Al$_{8}$Ir$_{2}$Si (C2/m, #12) by r²SCAN => N_5d(E$_{F}$) of Ir in states/(eV·Ir atom) 0.14, N_3p(E$_{F}$) of Al in states/(eV·Al atom) 0.16, N_3p(E$_{F}$) of Si in states/(eV·Si atom) 0.25
CaCuFeLaO$_{6}$ (Pc, #7) by r²SCAN+U => N_3d(E$_{F}$) of Ca in states/(eV·Ca atom) 0.010, N_5d(E$_{F}$) of La in states/(eV·La atom) 0.011, N_4f(E$_{F}$) of La in states/(eV·La atom) 0.005, N_3d(E$_{F}$) of Cu in states/(eV·Cu atom) 0.25, N_3d(E$_{F}$) of Fe in states/(eV·Fe atom) 0.21, N_2p(E$_{F}$) of O in states/(eV·O atom) 0.16
ScZr2Ni3Al3 (Amm2) by r²SCAN => N_3d(E$_{F}$) of Sc in states/(eV·Sc atom) 0.50, N_4d(E$_{F}$) of Zr in states/(eV·Zr atom) 0.65, N_3d(E$_{F}$) of Ni in states/(eV·Ni atom) 0.33, N_3p(E$_{F}$) of Al in states/(eV·Al atom) 0.33
Ag$_{3}$Ga$_{4}$PdSr$_{2}$ (P$\bar{4}$m2, #115) by r²SCAN => N_4d(E$_{F}$) of Sr in states/(eV·Sr atom) 0.56, N_4d(E$_{F}$) of Pd in states/(eV·Pd atom) 0.26, N_4d(E$_{F}$) of Ag in states/(eV·Ag atom) 0.079, N_4s(E$_{F}$) of Ga in states/(eV·Ga atom) 0.054, N_4p(E$_{F}$) of Ga in states/(eV·Ga atom) 0.70
FePt3Zn (C2/c) by r²SCAN => N_3d(E$_{F}$) of Fe in states/(eV·Fe atom) 0.54, N_5d(E$_{F}$) of Pt in states/(eV·Pt atom) 0.37, N_3d(E$_{F}$) of Zn in states/(eV·Zn atom) 0.010
Cu$_{3}$Pt$_{5}$ (R$\bar{3}$m, #166) by r²SCAN => N_5d(E$_{F}$) of Pt in states/(eV·Pt atom) 0.62, N_3d(E$_{F}$) of Cu in states/(eV·Cu atom) 0.14
Ti3Rh2Zn3 (P-62m) by r²SCAN => N_3d(E$_{F}$) of Ti in states/(eV·Ti atom) 1.04, N_4d(E$_{F}$) of Rh in states/(eV·Rh atom) 0.24, N_3d(E$_{F}$) of Zn in states/(eV·Zn atom) 0.012
CoMnScSi$_{2}$ (I$\bar{4}$m2, #119) by r²SCAN => N_3d(E$_{F}$) of Sc in states/(eV·Sc atom) 0.39, N_3d(E$_{F}$) of Mn in states/(eV·Mn atom) 0.42, N_3d(E$_{F}$) of Co in states/(eV·Co atom) 0.67, N_3p(E$_{F}$) of Si in states/(eV·Si atom) 0.18
Pb$_{3}$U (Pm$\bar{3}$m, #221) by r²SCAN => N_6d(E$_{F}$) of U in states/(eV·U atom) 0.45, N_5f(E$_{F}$) of U in states/(eV·U atom) 0.70, N_6s(E$_{F}$) of Pb in states/(eV·Pb atom) 0.063, N_6p(E$_{F}$) of Pb in states/(eV·Pb atom) 0.35
GeLaPt (P$\bar{6}$m2, #187) by r²SCAN => N_5d(E$_{F}$) of La in states/(eV·La atom) 0.66, N_4f(E$_{F}$) of La in states/(eV·La atom) 0.12, N_5d(E$_{F}$) of Pt in states/(eV·Pt atom) 0.37, N_4s(E$_{F}$) of Ge in states/(eV·Ge atom) 0.025, N_4p(E$_{F}$) of Ge in states/(eV·Ge atom) 0.91
Au$_{8}$MgZn$_{2}$ (C2/m, #12) by r²SCAN => N_5d(E$_{F}$) of Au in states/(eV·Au atom) 0.057, N_3d(E$_{F}$) of Zn in states/(eV·Zn atom) 0.005
YMg3Pt (P21/m) by r²SCAN => N_4d(E$_{F}$) of Y in states/(eV·Y atom) 0.85, N_5d(E$_{F}$) of Pt in states/(eV·Pt atom) 0.13
Ga$_{2}$PtSc$_{6}$ (Immm, #71) by r²SCAN => N_3d(E$_{F}$) of Sc in states/(eV·Sc atom) 0.57, N_5d(E$_{F}$) of Pt in states/(eV·Pt atom) 0.058, N_4s(E$_{F}$) of Ga in states/(eV·Ga atom) 0.015, N_4p(E$_{F}$) of Ga in states/(eV·Ga atom) 0.62
LaSe$_{5}$Th$_{4}$ (C2/m, #12) by r²SCAN+rVV10 => N_5d(E$_{F}$) of La in states/(eV·La atom) 0.71, N_4f(E$_{F}$) of La in states/(eV·La atom) 0.18, N_6d(E$_{F}$) of Th in states/(eV·Th atom) 0.74, N_5f(E$_{F}$) of Th in states/(eV·Th atom) 0.49, N_4p(E$_{F}$) of Se in states/(eV·Se atom) 0.043
ScSr$_{3}$Zn$_{4}$ (P4/mmm, #123) by r²SCAN => N_4d(E$_{F}$) of Sr in states/(eV·Sr atom) 0.68, N_3d(E$_{F}$) of Sc in states/(eV·Sc atom) 1.04, N_3d(E$_{F}$) of Zn in states/(eV·Zn atom) 0.007
Ag$_{6}$BiSn (P$\bar{6}$m2, #187) by r²SCAN => N_4d(E$_{F}$) of Ag in states/(eV·Ag atom) 0.048, N_5s(E$_{F}$) of Sn in states/(eV·Sn atom) 0.069, N_5p(E$_{F}$) of Sn in states/(eV·Sn atom) 0.60, N_6s(E$_{F}$) of Bi in states/(eV·Bi atom) 0.038, N_6p(E$_{F}$) of Bi in states/(eV·Bi atom) 0.64